Computed values

| crystal | space group | functional | electron band mass [m₀] |
|---|---|---|---|
| NaSrAs | F-43m | r²SCAN | 0.20 |